Computed values

altaite (PbTe), [110] axis strained uniaxially by +1.5%
functional: r2SCAN meta-GGA
remark: doubtful
orientationally averaged electronic relative permittivity ε_r,∞: 22.56
directionally averaged long-wavelength refractive index: 4.749
lab value: PbTe (NaCl type, Fm-3m): electronic permittivity 34 (4.2 K, from magnetoplasma fit, n-type, strip-line magnetoplasma spectroscopy); unstrained PbTe (rock salt, Fm-3m): refractive index 5.7 (300 K)

AlSb, Pb atom occupying an Al lattice site, substituted fraction x = 1/27
functional: DFT (PBEsol)
remark: doubtful
net μ_spin per cell: 0.201 μ_B
largest local magnetic moment (spin contribution): 0.017 μ_B

Na5EuNbP4 (space group #9)
functional: r2SCAN meta-GGA
m(Eu): 6.78 μ_B
m(Nb): 0.06 μ_B

Ag2CdO4 (space group #88)
functional: HSE06 hybrid DFT
computed E_g (direct): 2.15 eV
computed E_g^SOC: 2.15 eV

Cu2InAlSe4 (space group #121)
functional: HSE06 + SOC
relaxation-time-normalized electrical conductivity of the undoped crystal at 600 K: 5.9e-05 ×10¹⁸ per Ω m s
relaxation-time-normalized electrical conductivity of the undoped crystal at 900 K: 0.0048 ×10¹⁸ per Ω m s

YVO4 (space group #63), (0 0 1) surface, terminated by half a plane of Y over O
functional: r2SCAN meta-GGA
shift of the outer Y atoms toward the vacuum, relative to the slab midplane: -0.36 Å

ScInTe3 (space group #36)
functional: G0W0@r²SCAN
G0W0 Fermi surface complexity factor for holes: 0.9
G0W0 hole effective mass along the lightest direction: 0.35 mₑ
maximum directional hole effective mass (G₀W₀): 0.75 mₑ
assured hole complexity factor (G0W0): 0.9
assured hole DOS mass m_dh from single-shot GW: 0.41 mₑ

ZnGeN2 (space group #122)
functional: derived from DFT (r²SCAN)
band gap of the r2SCAN starting point for G0W0: 2.00 eV

Sr2EuBiO6 (space group #148)
functional: r2SCAN meta-GGA
ab-plane effective electron mass: 5.1 mₑ
electron effective mass along [001]: 3.8 mₑ

Sc2Pd6Al (space group R-3m)
functional: r2SCAN meta-GGA
intensity reflection coefficient at 450 nm: 58 %
intensity reflection coefficient at 550 nm: 59 %
intensity reflection coefficient at 633 nm: 55 %
intensity reflection coefficient at 650 nm: 54 %

K5TlBr6 (space group #12)
functional: r²SCAN+rVV10
normalized first moment of the occupied Br 4p projected density of states about the VBM: -1.25 eV

Zr8O2N3 (space group #12), neutral N vacancy, μ_N at the N-rich limit
functional: r2SCAN meta-GGA
formation energy: 3.54 eV

I4/mmm WSi2(001) on Pm-3m LaAlO3(110)
functional: r²SCAN+rVV10
shortest distance across the interface: 1.69 Å
interface dipole Δ: 1.41 eV

TbRu2CP (space group #63)
functional: r2SCAN meta-GGA
highest phonon energy ħω_max: 110 meV

C9H12N4O2S (space group #12)
functional: r²SCAN+rVV10 shifted to the HSE06 gap
refractive index n_b at 589 nm: 1.53
589 nm refractive index for polarization 59° off the c-axis: 1.87
real part of the refractive index at 589 nm with the electric field 30° off the a axis: 2.02

Cu7AgAu4 (space group #12)
functional: r2SCAN meta-GGA
EFG V_zz (Ag): 4.45 ×10²¹ V/m²
EFG asymmetry parameter η at the Ag site: 0.41

Li2ZnSnSe4 (space group Pc)
functional: r2SCAN meta-GGA
number of electrons in occupied 3d states per Zn atom: 10
normalized first moment of the occupied Zn 3d projected density of states about the VBM: -6.00 eV
number of electrons in occupied 5s states per Sn atom: 1.2
normalized first moment of the occupied Sn 5s projected density of states about the VBM: -7.65 eV
number of electrons in occupied 5p states per Sn atom: 2.0
number of electrons in occupied 4p states per Se atom: 4.9

Hf2Ru3Sb2 (space group R3m), (01-15) surface, ending in Ru over Hf and Ru, from the bulk band edges
functional: r2SCAN meta-GGA
surface electron affinity (EA): 3.17 eV

Ba3ZnRu2O9 (space group #194)
functional: r2SCAN meta-GGA
distance to the convex hull: 0.0 meV per atom
cohesive energy: 5.18 eV per atom
mass per unit volume: 6.66 g/cc

Sc2Zn15Ga2 (space group R-3m)
functional: r2SCAN meta-GGA
Sc-3d N(E_F) per eV per Sc atom: 0.77
Zn-3d N(E_F) per eV per Zn atom: 0.006
Ga-4s N(E_F) per eV per Ga atom: 0.041
Ga-4p N(E_F) per eV per Ga atom: 0.19

NiGaCrO4 (space group #91)
functional: r²SCAN+U
largest local moment: 2.43 μ_B
J_s: 0.00 T
ferromagnetic stabilization energy relative to the lowest competing magnetic order: -8 meV per magnetic atom

WVS4 (space group #8)
functional: r²SCAN+D3(BJ)
mass per unit volume: 5.784 g/cc
average distance from each atom to its closest neighbor: 2.357 Å
a-axis length: 12.09 Å
unit-cell parameter b: 3.170 Å
length of lattice vector c: 5.504 Å
β angle of the conventional unit cell: 98.75 °

NbV2Al2 (space group C2/m)
functional: r2SCAN meta-GGA
magnetic moment: 0.00 μ_B/atom

Bi2SbTe (space group #166)
functional: r²SCAN+rVV10
ħω_p: 8.48 eV
square root of the mean-square Fermi velocity: 11.6 ×10⁵ m/s
ρ_0λ product: 8.42 ×10⁻¹⁶ Ω m²
minimum plasma frequency: 8.33 eV
maximum plasma frequency: 8.78 eV
ρλ product along the best axis: 8.02 ×10⁻¹⁶ Ω m²